Simulation summary

Within r2SCAN, NbMoN2 (space group P-31m) (remark: doubtful) is found to have an alloy formation enthalpy from the P63/mmc parent compounds MoN and NbN of -17.18 meV atom⁻¹.